## hexagonal Ba2Zn2GeSn (P-6m2), +1.5% uniaxial strain along [0001]
PBEsol results
DOS within ~0.2 eV of EF: 0.329 states/eV per atom
σ (uniaxial, tension positive): 0.885 GPa

## InGeGaTe3 (I4mm), +1% biaxial strain in the (100) plane
HSE06 results
remark: doubtful: the average over energy may be far from the value at the Fermi level itself, and can even change the other way
DOS within ~0.2 eV of EF: 0.321 states/eV per atom

## tetragonal PbSrP (P4/nmm)
WC results
DOS within ~0.2 eV of EF: 0.263 states/eV per atom

## IrCu (P4mm)
PBEsol results
DOS within ~0.2 eV of EF: 0.944 states/eV per atom
isotropic shear modulus μ (Hill approximation): 105.2 GPa
Young's modulus E in the Hill approximation: 276.4 GPa
elastic stiffness constant C11: 426.0 GPa
elastic stiffness constant C12: 175.5 GPa
elastic stiffness constant C13: 210.6 GPa